Calculated properties

## trigonal ordered AlP0.5As0.5 [P3m1, No. 156]
GFN1-xTB (tight binding) results
volume of the unit cell (12 atoms): 257.9 Å³

## tetragonal FeBi2O5 [I41/a, No. 88]
r2SCAN+U+rVV10 results
volume of the unit cell: 1743 Å³
number of atoms in the cell: 128

## AlB2-type MnB2 [P6/mmm, No. 191]
optB86b-vdW results
volume of the unit cell (Z = 1): 22.83 Å³

## rhombohedral Ge5Te3 [R3m, No. 160]
r2SCAN+rVV10 results
volume of the unit cell (hexagonal axes, 48 atoms): 1234 Å³
volume per atom: 25.70 Å³